## TiIrCo4 (F-43m)
PBEsol+DMFT results
electronic heat capacity coefficient γ: 95.34 mJ/(mol K²)

## As1 B1 Ca2 Pd6 (Pmmn, orthorhombic)
DFT-r2SCAN results
energy above hull: 40 meV/atom
cohesive energy: 4.45 eV/atom
states at Fermi level: 0.35 per eV per atom
unenhanced Sommerfeld coefficient: 8.2 mJ/(mol K²)
density: 7.60 g/cm³

## Cl7 Cs1 Cu4 (Pmn2<sub>1</sub>, orthorhombic)
r2SCAN+U+rVV10 results
energy above hull: 15 meV/atom
states at Fermi level: 0.14 per eV per atom
unenhanced Sommerfeld coefficient: 4.0 mJ/(mol K²)
density: 3.71 g/cm³

## NbPt (Pmma)
PBEsol+DMFT results
electronic heat capacity coefficient γ: 4.256 mJ/(mol K²)

## CaTi(BO3)2 (R-3)
DFT-r2SCAN results
vibrational entropy (50 K): 5 J/(mol K)
vibrational entropy (100 K): 27 J/(mol K)
vibrational entropy (200 K): 87 J/(mol K)
vibrational entropy (298 K): 143 J/(mol K)
vibrational entropy (600 K): 273 J/(mol K)
vibrational entropy (1000 K): 387 J/(mol K)

## Cu1 La2 Ru1 Zn1 (P2<sub>1</sub>/m, monoclinic)
DFT-r2SCAN results
energy above hull: 93 meV/atom
cohesive energy: 4.15 eV/atom
states at Fermi level: 0.66 per eV per atom
unenhanced Sommerfeld coefficient: 7.85 mJ/(mol K²)
density: 7.43 g/cm³

## Ca3(BO3)2 (R-3c)
r2SCAN, harmonic, at constant volume results
harmonic heat capacity at 298 K by r2SCAN: 185 J/(mol K)
experimental value: heat capacity = 187.9 J/(mol K) (298 K)

## CoSn crystal
DFT-r2SCAN results
volume change on forming from the elements: -13.1 %
heat of formation: -2.34 kJ/mol
energy above competing phases: -1.94 kJ/mol
Young's modulus: 207 GPa
bulk modulus: 144 GPa
shear modulus: 82 GPa

## Ba1 Mo1 Se3 (Pm-3m, cubic)
PBEsol+DMFT results
electronic heat capacity coefficient γ: 10.900 mJ/(mol K²)

## C3 Ga1 Nb4 (P6<sub>3</sub>/mmc, hexagonal)
DFT-r2SCAN results
energy above hull: 0.0 meV/atom
cohesive energy: 7.09 eV/atom
states at Fermi level: 0.28 per eV per atom
unenhanced Sommerfeld coefficient: 5.28 mJ/(mol K²)
density: 7.69 g/cm³

## Ag6 Bi1 Br12 (R-3, rhombohedral)
r2SCAN+rVV10 results
energy above hull: 83 meV/atom
cohesive energy: 2.45 eV/atom
states at Fermi level: 0.73 per eV per atom
unenhanced Sommerfeld coefficient: 32.5 mJ/(mol K²)
density: 4.86 g/cm³
formation energy with spin-orbit coupling: -0.359 eV/atom

## Al3 Ga2 Hf3 Ni1 (P-62m, hexagonal)
DFT-r2SCAN results
energy above hull: 8 meV/atom
cohesive energy: 5.07 eV/atom
states at Fermi level: 0.62 per eV per atom
unenhanced Sommerfeld coefficient: 13.23 mJ/(mol K²)
density: 9.12 g/cm³
formation energy with spin-orbit coupling: -0.606 eV/atom